DFT results

La2Cu3ZnGe4 (space group P-4m2)
functional: DFT-r2SCAN
stiffness coefficient c11: 159 GPa
stiffness coefficient c12: 55.5 GPa
stiffness coefficient c13: 75.1 GPa
stiffness coefficient c33: 144 GPa
stiffness coefficient c44: 61.3 GPa
stiffness coefficient c66: 50.6 GPa

GaRuSr2N (space group P4/mmm, #123)
functional: DFT-r2SCAN
per-atom electron population of the occupied Ru(4d) states: 7.1
normalized first moment of the occupied Ru 4d projected density of states about E_F: -2.02 eV
per-atom electron population of the occupied Ga(4s) states: 1.7
normalized first moment of the occupied Ga 4s projected density of states about E_F: -5.97 eV
per-atom electron population of the occupied Ga(4p) states: 2.6
normalized first moment of the occupied Ga 4p projected density of states about E_F: -1.32 eV

Tb3NS3 (space group Pnma, #62), at 600 K
functional: DFT-r2SCAN
median phonon group velocity (heat-carrying modes, minimum-κ direction): 1.7 km/s
median lifetime of heat-carrying phonons along the direction of lowest thermal conductivity: 10 ps

Pd5LuAs (space group P4/mmm, #123)
functional: DFT-r2SCAN
per-atom electron population of the occupied As(4s) states: 1.6
normalized first moment of the occupied As 4s projected density of states about E_F: -12.44 eV
per-atom electron population of the occupied As(4p) states: 3.5
normalized first moment of the occupied As 4p projected density of states about E_F: -4.99 eV

In3HgK (space group I4mm, #107)
functional: DFT-r2SCAN
D(E_F): 0.43 per eV per atom

RhTe6I3 (space group R-3c, #167), F-on-I substitution, in equilibrium with the phases into which the crystal would decompose
functional: r²SCAN+rVV10 with HSE06 band edges
E_f(q = +2, E_F = E_VBM): 0.98 eV
E_f(q = 0, E_F = E_VBM): 0.64 eV
E_f(q = -1, E_F = E_VBM): 2.44 eV
E_f(q = -2, E_F = E_VBM): 3.46 eV

Rh2RuCr (space group Pmm2, #25)
functional: DFT-r2SCAN
stiffness coefficient c44: 102 GPa
stiffness coefficient c55: 144 GPa
stiffness coefficient c66: 123 GPa

Nb5N6 (space group P63/mcm, #193), at 600 K
functional: DFT-r2SCAN
remark: metallic, and in good metals electrons carry most of the heat; by r2SCAN, their part is 4.7 W/(m K) at 300 K; the lattice part leaves out scattering by electrons, so may be too high
lattice thermal conductivity along the a axis: 5.9 W/m-K
b-axis lattice thermal conductivity: 5.9 W/m-K
κ_lat (c axis): 5.3 W/m-K

Y0.25La0.75ScO3 (space group Pnma, #62), randomly substituted solid solution
functional: DFT-HSE06
band gap from the valence band maximum to the conduction band edge near k = (0.05, 0.04, 0.25): 6.01 eV
E_g to the CB edge at the BZ-boundary k-point (0.5, 0, 0.5): 6.29 eV

SnInPt2Ba (space group P4/nmm, #129)
functional: DFT-r2SCAN
per-atom electron population of the occupied In(5p) states: 2.2
normalized first moment of the occupied In 5p projected density of states about E_F: -2.93 eV
per-atom electron population of the occupied Sn(5s) states: 1.5
normalized first moment of the occupied Sn 5s projected density of states about E_F: -7.42 eV
per-atom electron population of the occupied Sn(5p) states: 2.8
normalized first moment of the occupied Sn 5p projected density of states about E_F: -3.07 eV

MgTiP2O8 (space group C2/m)
functional: DFT-HSE06
theoretical E_g (direct): 3.690 eV

Li2RbCsS2 (space group P4mm, #99)
functional: DFT-r2SCAN
lowest optical-branch frequency at the BZ center (negative for an imaginary mode): 65.41 cm^-1

NaHfCN3 (space group Cmme, #67)
functional: DFT-r2SCAN
m*_DOS,e: 0.62 m₀
valence-band DOS effective mass: 2.07 m₀
minimum interband spacing to the next-higher band over near-edge electron states: 1.48 eV
m*_e along the lightest axis: 0.40 m₀
electron effective mass in the heaviest direction: 0.91 m₀
splitting between the spin-up and spin-down conduction band minima: 0.00 eV

TiMnPtAl (space group F-43m), at 300 K
functional: DFT-r2SCAN
size of cubic forces relative to harmonic forces in per cent for classical thermal motion: 10
four-phonon percentage of the total scattering rate of heat-carrying phonons: 2
percentage of lattice thermal conductivity from wave-like tunnelling: 0.00

InHg2RbS4 (space group I222, #23)
functional: r²SCAN+rVV10
m_h* (∥ b): 1.4 m₀
hole effective mass along the a axis: 2.0 m₀
m_h* along c: 6.1 m₀

GaTi2C MAX phase (space group P63/mmc, #194), -1.5% biaxial strain in the (11-20) plane
functional: DFT-r2SCAN
theoretical VBM–CBM gap: 0.00 eV

Ba3Mo2O7 (space group I4/mmm)
functional: r²SCAN+U
formation enthalpy: -2.71 eV/atom

Sc2KF7 (space group Cmmm, #65), Mg-on-Sc substitution, in the growth that favours it most
functional: r²SCAN with HSE06 band edges
remark: further charges may be stable
E_f(q = -1, E_F = E_VBM): 3.44 eV

CrInRbCl6 (space group C2, #5)
functional: r²SCAN+U+rVV10
electron band mass: 41.00 m₀

CoTa4Si (space group P4/mbm, #127)
functional: DFT-r2SCAN
G-modulus: 122 GPa
E: 311 GPa

(023)-oriented V4Nb2O9 surface (space group Cc, #9)
functional: DFT-r2SCAN
remark: may be polar
surface energy per unit area: 1.51 J/m^2

Ru2MgGe (space group Cmcm, #63)
functional: DFT-r2SCAN
spectral width of the hyperbolic regime: 0.00 eV
mean interband ε″ (800–2500 nm): 31

Cr2NbTiN4 (space group Pmm2, #25), at 4.5 GPa
functional: PET-OMat-S (machine-learned potential)
V/N: 9.3 A^3/atom

YLa3O (space group Pm-3m, #221)
functional: r²SCAN+rVV10
per-atom electron population of the occupied La(5d) states: 2.2
normalized first moment of the occupied La 5d projected density of states about E_F: -1.14 eV
per-atom electron population of the occupied La(4f) states: 0.1
normalized first moment of the occupied La 4f projected density of states about E_F: -1.73 eV
per-atom electron population of the occupied Y(4d) states: 1.7
normalized first moment of the occupied Y 4d projected density of states about E_F: -0.73 eV